DFT results

- RhGdC₂ (Amm2, orthorhombic): r2SCAN magnetic moment 7.01 μB/formula unit